Computed values

compound & space group & theory & bare Drude plasma energy [eV] & lowest bare plasma energy over all polarisations [eV] & lowest plasmon energy ħω_pl [eV] & solar absorptance at zero transmittance [%] & luminous transmittance of a 10 nm thick film [%] & width of the hyperbolic frequency range [eV] \\
\hline
CaFe4As3 & Pnma & r²SCAN & 1.69 & 1.15 & 17.39 & 50 & 34 & 0.00 \\